With Boltzmann equation in the hybrid HSE06, we obtain for Cu4InB6Se6 (R-3) (temperature: 300) a mean relative phonon linewidth at 300 K (BTE, HSE06) of 5.59 %.